Computed values

Within linear response in PBEsol, Cd1 Mo1 Ti2 (P4/mmm) is found to have a λ_ep of 0.46.
Li6 Sb1 Si1 (P4/mmm) was studied in linear response in PBEsol, where its λ_ep equals 0.32.